Calculations on tetragonal Zr2Ag2Al (space group #139) with r2SCAN yield a magnetic moment per atom of 0.00 μ_B/atom.
When unstrained ZnS (2H, P63mc) is measured, the band gap is 3.91 eV (2 K, gap at Gamma). Calculations on 2H-zinc sulfide (uniaxial strain ε = +1.6% along [0001]) with HSE06@PBE yield a calculated electronic band gap of 3.37 eV.
With a learned potential, harmonic, on a structure that the potential relaxed and DFT didn't, we obtain for KLiAl2B2O7 (space group P312) a MLIP-predicted lowest ω_opt(Γ) (< 0 if imaginary) of 69 cm-1, a ML-potential frequency of the top Gamma-point phonon excluding the LO shift of 1286 cm-1, a MLIP-predicted frequency of the softest cell-doubling mode (negative for an unstable mode) of 32 cm-1, a largest imaginary phonon frequency from a machine-learning potential (given as negative, 0 if none) of 0 cm-1, a highest phonon frequency from a machine-learned interatomic potential of 1426 cm-1 and a ⟨ω_ph⟩ (ML potential) of 528 cm-1.
Calculations on Ba2AuP (space group Fd-3m) with r2SCAN yield a density ρ of 5.67 g/cc and a cohesive energy per atom of 3.77 eV/atom.
With r2SCAN, we obtain for Ni3Pd3Ge2As (space group P-62m) a phonon-limited resistivity at 300 K along the most conductive direction (r2SCAN) of 11.81 uOhm cm, a resistivity anisotropy ρ_max/ρ_min (r2SCAN) of 1.71, a r2SCAN electron-phonon resistivity at 77 K in the Ziman approximation of 2.54 uOhm cm, a r2SCAN phonon-limited TCR at 300 K of 0.35 % per K, a Drude momentum relaxation time at T = 300 K calculated with r²SCAN of 24.0 fs and a Drude plasma frequency calculated with r2SCAN of 3.85 eV.
Calculations on trigonal Na2GeTeO6 (space group #163) (temperature: 300) with Boltzmann equation in r2SCAN yield an orientation-averaged phonon thermal conductivity at 300 K from r²SCAN Boltzmann transport calculations of 8.00 W/mK.
Calculations on cubic LiNi6CoO8 (space group #225) with r2SCAN+U yield a maximum magnetic moment on an individual atom of 1.65 Bohr magnetons, a magnetization of 0.00 T and a FM stabilisation energy against the most favourable competing order of -115.8 meV per magnetic atom.
Calculations on WRu2Al (space group Fm-3m) with MACE-MPA-0 (machine-learned potential) yield a modulus of rigidity (Hill average) of 84.46 GPa, a Hill-averaged Young's modulus of 231.7 GPa, an elastic stiffness coefficient c11 of 355.4 GPa, an elastic stiffness coefficient c12 of 272.5 GPa, an elastic stiffness coefficient c44 of 135.5 GPa and a ν_H of 0.371.
Calculations on cubic Y2ZnCu (space group #225) with PBEsol yield a polycrystalline transverse sound velocity of 2.378 km s⁻¹ and a Debye characteristic temperature from elastic data of 286.6 K.
With PET-MAD-S 1.6 (machine-learned potential), we obtain for HfWNb2N4 (space group P-6m2) a mean atomic volume of 10.7 Å3/atom.
With r2SCAN, we obtain for tetragonal SrNi2Ge2 (space group #139) a mean atomic volume of 17.8 Å3/atom.
With r2SCAN, we obtain for tetragonal Rh2TlP2 (space group #139) a magnetic moment per atom of 0.00 μ_B/atom.